Computed values

r²SCAN predicts that CeOs2B2 (Fddd) has a unit cell volume (Z = 8) of 596.8 Å³.
r²SCAN predicts that V2W3 (R-3m) has a unit-cell volume (hexagonal axes) of 221.7 Å³ and a number of atoms in the cell of 15.
HISS gives MgTaAu6 (P4/mmm) a unit cell volume of 140.1 Å³ and a number of atoms in the cell of 8.
r2SCAN+SOC gives Mo$_{4}$V$_{3}$Ta (Pmmm) a cell volume of 119.4 Å³ and a number of formula units Z of 1.
r²SCAN predicts that AlBe$_{3}$Pd$_{2}$Rh$_{2}$ (P4/mmm) has a unit-cell volume (8 atoms) of 93.04 Å³ and a volume per atom of 11.63 Å³.
PBEsol predicts that HfZrSiGe (Pmn21) has a cell volume V of 140.1 Å³ and a number of formula units Z of 2.
PBEsol predicts that AlInMn$_{4}$B$_{4}$ (Cmmm) (remark: doubtful: it relaxed to a cell whose proportions differ from the given one's by over 8%) has a unit cell volume of 191.8 Å³ and a number of formula units Z of 2.
r²SCAN predicts that Al2GeO5 (C2/c) has a volume of the conventional unit cell (Z = 4) of 288.3 Å³.
PBEsol predicts that Ag$_{5}$Au$_{6}$Ge (C2/m) has a cell volume (24 atoms) of 405.1 Å³ and a volume per atom of 16.88 Å³.
PBEsol predicts that PtLi$_{2}$Sb (F-43m) has a unit-cell volume of 247.3 Å³, a number of formula units Z of 4 and a volume per atom of 15.45 Å³.
r2SCAN+D3(BJ) predicts that Mo$_{2}$W$_{4}$NbTa (P-4m2) has a unit cell volume (8 atoms) of 128.4 Å³.
SCAN gives Bi$_{2}$O$_{2}$Se (I4/mmm) a unit cell volume (10 atoms) of 185.6 Å³.
PBEsol gives Mg3In2Ga3 (Immm) a unit cell volume (16 atoms) of 325.0 Å³.
SCAN+rVV10 predicts that SiTeH2 (Cm) (remark: doubtful: it relaxed to a cell whose proportions differ from the given one's by over 8%) has a unit cell volume of 191.1 Å³, a number of atoms in the cell of 8 and a volume per atom of 23.89 Å³.
LDA predicts that Ti3Mo3Al2C4 (P-3m1) has a cell volume (12 atoms) of 142.9 Å³.
MACE-MPA-0 (machine-learned potential) gives PbLa2O4 (Fd-3m) a unit-cell volume (56 atoms) of 1117 Å³.
r²SCAN gives BaCaPt2O6 (Amm2) a volume of the unit cell of 252.1 Å³ and a number of formula units Z of 2.
PBE gives AuRb$_{3}$Ge$_{4}$ (Pmmn) a volume of the unit cell of 553.0 Å³ and a number of formula units Z of 2.
PBE+U predicts that V$_{3}$YSrO$_{7}$ (Cmm2) has a volume of the unit cell (Z = 4) of 724.3 Å³.
SevenNet-0 (machine-learned potential) gives Zn$_{4}$MoTi (F-43m) a unit cell volume of 346.0 Å³ and a number of formula units Z of 4.
PBEsol gives La$_{2}$CaTe$_{3}$ (P-3m1) a cell volume V (Z = 1) of 192.7 Å³.
r2SCAN+D4+SOC gives SrLiP (P-6m2) a conventional cell volume (Z = 1) of 66.93 Å³.
r2SCAN+rVV10 predicts that HgCs$_{2}$SiO$_{4}$ (I-4) has a unit cell volume (16 atoms) of 295.2 Å³.
MACE-MPA-0 (machine-learned potential) gives Sc2HfZn6 (P6/mmm) a unit cell volume (9 atoms) of 154.6 Å³.
r²SCAN gives B$_{3}$N$_{2}$P (P3m1) a unit-cell volume of 46.45 Å³ and a number of atoms in the cell of 6.
LDA gives YGaN2 (I41/amd) a unit cell volume (Z = 4) of 191.7 Å³ and a volume per atom of 11.98 Å³.
LDA gives Rb2PdTeSe (Imm2) a volume of the conventional unit cell of 300.5 Å³ and a number of atoms in the cell of 10.
r²SCAN predicts that Ni$_{5}$MgP (P4/mmm) has a unit cell volume (Z = 1) of 81.48 Å³ and a volume per atom of 11.64 Å³.
MACE-MPA-0 (machine-learned potential) predicts that ScBN$_{2}$ (Pmmn) (remark: doubtful: it relaxed to a cell whose proportions differ from the given one's by over 8%) has a volume of the unit cell (8 atoms) of 82.99 Å³.
HSE06 predicts that RuHf$_{2}$Ge (P2$_{1}$/m) has a unit cell volume of 147.3 Å³ and a number of formula units Z of 2.
r²SCAN predicts that SnGe$_{3}$Si$_{8}$ (P3m1) has a unit-cell volume (12 atoms) of 262.1 Å³.
r²SCAN predicts that Ta$_{2}$O$_{5}$ (P2/m) has a cell volume of 967.9 Å³ and a number of atoms in the cell of 77.